First-principles data

According to r2SCAN+rVV10, Al2Si2O5(OH)4·H2O (P1, No. 1) has a net magnetic moment of 0.00 μB per formula unit.